Calculations on MgFe3Cr8O16 (P-4m2, No. 115) with HSE06, on the structure from r2SCAN+U, of the electrons alone, at long wavelengths yield a birefringence of 0.101 and a refractive index of 2.153.
With r2SCAN, of the electrons alone, at long wavelengths, we obtain for Nd2Zr3O9 (P-1, No. 2) a birefringence of 0.030 and a refractive index of 2.136.
Calculations on ordered In0.125Ga0.875As (F-43m, No. 216) with r2SCAN, of the electrons alone, at long wavelengths yield a birefringence of 0.000 and a refractive index of 3.462.
Calculations on Zn8Zr7TiN16 (Pm) with r2SCAN, of the electrons alone, at long wavelengths yield a birefringence of 0.105 and a refractive index of 2.598.
Calculations on TiSnO4 (Cmmm) with HSE06, of the electrons alone, at long wavelengths yield a birefringence of 0.244 and a refractive index of 2.182.
With r2SCANh, of the electrons alone, at long wavelengths, we obtain for chalcopyrite copper gallium ditelluride a birefringence of 0.002 and a refractive index of 3.153. Experiment gives it a refractive index of 2.83 (at 2480 nm).
With r2SCAN, of the electrons alone, at long wavelengths, we obtain for Mg2HgTe3 (Cc, No. 9) a birefringence of 0.043 and a refractive index of 2.571.
With r2SCANh, of the electrons alone, at long wavelengths, we obtain for Ca4Ta2O9 (P-3c1, No. 165) a birefringence of 0.030 and a refractive index of 1.871.
With HSE06, of the electrons alone, at long wavelengths, we obtain for ZnZrNb2O8 (C2/c, No. 15) a birefringence of 0.132 and a refractive index of 2.165.
With r2SCAN meta-GGA, we obtain for α-Al2O3 (R-3c) (remark: of the electrons alone, at long wavelengths) a birefringence of 0.00835. Experiment gives it a size of the birefringence of 0.008 (sapphire, single crystal, at 1053 nm).
With r2SCANh, of the electrons alone, at long wavelengths, we obtain for Bi3TaO7 (Cmcm) a birefringence of 0.023 and a refractive index of 2.450.
Calculations on cadmium orthosilicate (Cd2SiO4) (Pnma, No. 62) with HSE06, of the electrons alone, at long wavelengths yield a birefringence of 0.037 and a refractive index of 1.811. As measured, Cd2SiO4 (Fddd) has a size of the birefringence of 0.014 (at 589 nm).